orthorhombic Ti5Ge4 (Pnma, orthorhombic) / r2SCAN / rms vibrational amplitude of titanium along a single axis at T = 0 K: 0.042 angstrom / rms vibrational amplitude of germanium along a single axis at T = 0 K: 0.038 angstrom